Computed values

formula	symmetry	method	remark	result	expt.
TaRe2Si	Fm-3m	DFT (r2SCAN)	-	density ρ 16.40 g/cm^3; cohesive energy Ec 7.19 eV per atom; electronic DOS g(EF) 0.377 per eV per atom	-
Ba3Zn2O5	C2	DFT (r2SCAN)	-	density ρ 5.85 g/cm^3; energy relative to the most stable decomposition products 20 meV atom⁻¹; cohesive energy Ec 4.68 eV per atom	-
Ag3SbS4	Pmn2_1	DFT (r2SCAN)	-	density ρ 4.92 g/cm^3; energy relative to the most stable decomposition products 9 meV atom⁻¹; cohesive energy Ec 3.05 eV per atom	-
glassy indium-antimony-tellurium (11 at.% In, 12 at.% Sb and 77 at.% Te)	-	r2SCAN+rVV10	a learned potential made the glass	density ρ 5.88 g/cm^3	-
Tl2Zn3S4	Ibam	DFT (r2SCAN)	-	density ρ 5.89 g/cm^3; energy relative to the most stable decomposition products 67 meV atom⁻¹; cohesive energy Ec 3.00 eV per atom	-
Te3Se	C2/m	rev-vdW-DF2	-	density ρ 6.46 g/cm^3; energy relative to the most stable decomposition products 56 meV atom⁻¹; electronic DOS g(EF) 0.54 per eV per atom	-
CdSe	P6_3/mmc	DFT (r2SCAN)	-	density ρ 6.825 g/cm^3; mean nearest-neighbour (NN) spacing 2.856 angstrom; unit-cell edge length a 4.018 angstrom; unit-cell parameter c 6.663 angstrom; average Cd-site bond length (6 nearest neighbors) 2.856 angstrom	CdSe (hexagonal, P63mc): density 5.672 g/cm³ (single crystal)
orthorhombic perovskite MgTiO3	-	hybrid DFT (HSE06)	-	density ρ 4.088 g/cm^3; mean nearest-neighbour (NN) spacing 1.963 angstrom; unit-cell edge length a 5.254 angstrom; cell parameter along the b axis 7.384 angstrom; unit-cell parameter c 5.033 angstrom; average Ti-site bond length (6 nearest neighbors) 1.948 angstrom	MgTiO3 (hexagonal, R-3): density 3.85 g/cm³ (298 K)
SrBi3	Pm-3m	DFT (PBEsol)	-	density ρ 9.58 g/cm^3; energy relative to the most stable decomposition products -17 meV atom⁻¹; electronic DOS g(EF) 0.43 per eV per atom	-
Sc2WN4	Fd-3m	DFT (r2SCAN)	-	density ρ 6.43 g/cm^3; cohesive energy Ec 6.44 eV per atom	-
NaAlSiO4	Pca2_1	r2SCAN+rVV10	-	density ρ 2.58 g/cm^3; energy relative to the most stable decomposition products -3 meV atom⁻¹; cohesive energy Ec 6.01 eV per atom	NaAlSiO4 (nepheline, P63): density 2.6 g/cm³ (specific gravity of mineral)
rock salt RbI	-	DFT (r2SCAN)	-	density ρ 3.48 g/cm^3; cohesive energy Ec 2.73 eV per atom	density 3.55 g/cm³ (NaCl type), cohesive energy 2.71 eV per atom (NaCl structure)
ScTi2SnC	P4/mmm	DFT (r2SCAN)	-	density ρ 5.53 g/cm^3	-
NiFeV4O12	C2	r2SCAN+U	-	density ρ 3.52 g/cm^3; energy relative to the most stable decomposition products 16 meV atom⁻¹	-
Ag2Li2ZrO4	C2/m	DFT (r2SCAN)	-	density ρ 5.689 g/cm^3; mean nearest-neighbour (NN) spacing 2.042 angstrom; unit-cell edge length a 11.53 angstrom; cell parameter along the b axis 3.236 angstrom; unit-cell parameter c 7.303 angstrom; conventional unit cell angle β 124.4 deg	-
TiAu2	I4/mmm	DFT (r2SCAN)	elastically unstable	density ρ 14.5 g/cm^3	-